Computed values

At the rev-vdW-DF2 level, WPt2S4Se2 (space group P3m1, #156) shows a density of states within about 0.2 eV of the Fermi level of 0.136 states/eV per atom.

According to HSE06 hybrid DFT, H on N's site in amorphous AlN (mean over sites) (remark: this method missed its lab check in oxides; a learned potential made the glass; only 2 of 6 sites gave a value) has a vertical level above valence band (charge +1 to +2) of 0.29 eV, a vertical level below conduction band (charge +1 to +2) of 3.22 eV, a vertical level above valence band (charge +1 to 0) of 2.95 eV and a vertical level below conduction band (charge +1 to 0) of 0.57 eV.